Computed values

Formula, Space group, Method, Result
L12 Pt3Zr, -, r²SCAN+rVV10, cell volume V (Z = 1) 64.36 Å³
strontium zinc oxide (SrZnO2), "Cmcm, no. 63", r2SCAN meta-GGA, cell volume V 255.8 Å³; number of formula units Z 4; volume per atom 15.99 Å³
TaMoRu3Ir3, P-6m2, DFT (PBEsol), cell volume V 113.7 Å³; number of atoms in the cell 8
CuHgITe, "Pna21, no. 33", r²SCAN+rVV10, cell volume V 490.1 Å³; number of formula units Z 4
LaAgF4, P4/mmm, HSE06 hybrid DFT, cell volume V 97.62 Å³; number of formula units Z 1
Ge3O8Sr2, "C2/m, no. 12", r²SCANh, cell volume V 325.5 Å³; number of atoms in the cell 26; volume per atom 12.52 Å³
CF4KLuMgN2, "Pnma, no. 62", r2SCAN meta-GGA, cell volume V (Z = 4) 584.8 Å³
NbP2Ta, "Pm, no. 6", PET-OMAD-S (machine-learned potential), cell volume V 59.78 Å³; number of formula units Z 1; volume per atom 14.94 Å³
AgAu2Cu2PdSn2, "Pm, no. 6", DFT (PBE), cell volume V 140.4 Å³; number of atoms in the cell 8
MnNb4Rh5, "P4/mmm, no. 123", r2SCAN meta-GGA, cell volume V 153.1 Å³; number of formula units Z 1; volume per atom 15.31 Å³
Hf2Se6V, "R-3, no. 148", r²SCAN+D3(BJ), cell volume V (hexagonal axes) 629.7 Å³; number of formula units Z 3
L21 Ru2SiTi, -, vdW-DF2, cell volume V (Z = 4) 229.1 Å³
ordered HgS0.875Se0.125, "P3m1, no. 156", DFT-LDA, cell volume V 401.6 Å³; number of atoms in the cell 16
BaInO3, Pm-3m, r2SCAN meta-GGA, cell volume V 75.70 Å³; number of atoms in the cell 5; volume per atom 15.14 Å³
Cl6NbV, "P-31m, no. 162", r²SCAN+U+rVV10, cell volume V 195.8 Å³; number of formula units Z 1
HgO2Zn, "I41/amd, no. 141", r2SCAN meta-GGA, cell volume V 196.6 Å³; number of formula units Z 4